Simulation summary

Formula; Space group; Method; Calculated band gap [eV]
monoclinic C8H13NO2; No. 4; HSE06 hybrid DFT; 5.15